With GGA-PBEsol, we obtain for FeSbO4 in #5 a density of 3.097 g/cm³, a mean distance to the nearest neighbour of 1.853 Å, a lattice constant a of 7.924 Å, a lattice constant b of 8.244 Å, a lattice constant c of 5.597 Å and a β of the conventional cell of 134.9 °. In the lab, FeSbO4 (rutile, P42/mnm) shows a density of 6 g/cm³ (powder). Calculations on non-crystalline Hf24.5Mg13.2O62.3 with r²SCAN+rVV10 (remark: a learned potential made the glass) yield a density of 7.813 g/cm³, a Young's modulus of 144.621 GPa, a mean coordination of the cations of 5.816, a mean bond length of 2.081 Å and a formation energy of -3.509 eV/atom. With HSE, we obtain for NaBa3SrTa3O12 in #166 a density of 7.469 g/cm³, a mean distance to the nearest neighbour of 2.159 Å, a lattice constant a of 11.62 Å, a lattice constant c of 7.177 Å, a mean distance from Ba to its 12 nearest neighbours of 2.922 Å and a mean distance from Sr to its 12 nearest neighbours of 2.894 Å. With r²SCAN+rVV10, we obtain for YbAtF in #129 a density of 8.80 g/cm³ and a formation energy with spin-orbit coupling of -2.680 eV/atom.